First-principles data

| Formula | Space group | System | Functional | Remark | Result |
|---|---|---|---|---|---|
| Cs2Li2SnCl6 | C2/m | - | r2SCAN+rVV10 shifted to the HSE06 gap | - | direct optical absorption onset E_onset at 1 μm⁻¹ 4.46 eV; computed absorption onset relative to the band gap 0.25 eV; direct optical absorption onset E_onset at 10 μm⁻¹ 4.59 eV; 589 nm absorption coefficient due to k-conserving transitions 0.00 per μm; ideal solar cell efficiency η (thickness L = 0.5 μm, direct absorption) 0.0 % |
| CaCu2Sn2 | C2/m | - | r2SCAN | - | computed Eg 0.00 eV |
| Hf2TiFe3 | P4/mmm | - | r2SCAN | - | elastic constant C11 280 GPa; elastic constant C12 72.7 GPa; elastic constant C13 79.8 GPa; elastic constant C33 353 GPa; elastic constant C44 73.1 GPa; elastic constant C66 80.3 GPa |
| KPbScBr6 | P-31c | - | r2SCAN+rVV10 shifted to the HSE06 gap | - | n∞ 1.91; high-frequency relative permittivity 3.65; refractive index n (λ = 589 nm) 1.98; birefringence Δn at long wavelengths 0.073; birefringence (λ = 589 nm) 0.090; Abbe coefficient 19 |
| Tl2AgLuCl6 | P-1 | - | r2SCAN+rVV10 | - | hull distance 11 meV per atom; E_coh per atom 3.73 eV atom⁻¹; mass density 5.51 g/cm3; heat of formation with spin-orbit effects included -1.654 eV atom⁻¹ |
| Ti2W2AlC3 | P-6m2 | nitrogen on the carbon site (next to 6 Ti), with 16.7% nitrogen | HLE17 | - | density of states within about 0.4 eV of the Fermi energy 0.586 states/eV per atom |
| Sn11TeS24 | R-3 | - | HSE06+D3 | - | computed band gap including spin-orbit coupling 1.68 eV; mass density 4.64 g/cm3; formation energy with respect to competing phases 14 meV per atom |
| La6ON5 | C2/m | - | r2SCAN | - | average net Bader charge per La atom 1.77 e; average net Bader charge per O atom -1.46 e; average net Bader charge per N atom -1.83 e |
| CoNb2(P2O7)3 | P2_1/c | - | r2SCAN+U | - | electron DOS mass mde 5.8 m₀; Nc at 300 K 3.5e+20 cm^-3; separation between the lowest conduction band and the next one of the same spin 0.00 eV; E_CBM(opposite spin) − E_CBM 0.02 eV; valence band DOS mass 19 m₀; Nv at 300 K 2e+21 cm^-3 |
| Ca3Ga4Ge2(201) surface | C2/m | terminated by a half-occupied layer of Ca, with Ga beneath | r2SCAN | - | work function φ 3.24 eV |
| Zr2IrPt | Pmc2_1 | - | r2SCAN | - | closest Zr–Ir contact distance 2.66 angstrom; closest Zr–Pt contact distance 2.76 angstrom |
| CrIrO4 | P2/c | 193Ir Mössbauer spectrum | r2SCAN | - | chemical isomer shift of Ir relative to iridium metal -0.60 mm/s |
| Zr6MnGa2 | P-62m | - | r2SCAN | - | Ga quadrupolar coupling magnitude 35.8 MHz; maximum gallium nuclear quadrupole resonance (NQR) frequency 17.9 MHz |
| Ge-I | - | - | r2SCAN | - | vibrational free energy at 50 K 35 meV per atom; vibrational free energy at 100 K 32 meV per atom; vibrational free energy at 200 K 14 meV per atom; vibrational free energy at 298 K -13 meV per atom; vibrational free energy at 600 K -139 meV per atom; vibrational free energy at 1000 K -366 meV per atom |
| Mo3WO6 | R3 | - | PBEsol | - | Hill shear modulus 174.4 GPa; Young's modulus E in the Hill approximation 438.5 GPa; highest zone-center phonon frequency of the computed cell 726.4 cm^-1; formation energy referenced to the R-3c phases of Mo2O3 and W2O3 -7.088 meV per atom; Poisson's ratio (Hill) 0.257; longitudinal wave velocity of the polycrystalline aggregate 7.652 km/s |
| non-crystalline In0.68Sn0.32Ox | - | - | r2SCAN+rVV10 | a learned potential made the glass | ρ 6.753 g/cm3; modulus of elasticity in tension 110.516 GPa; avg. CN of cations 5.695; average nearest-neighbor bond length 2.130 angstrom; formation energy -1.765 eV atom⁻¹ |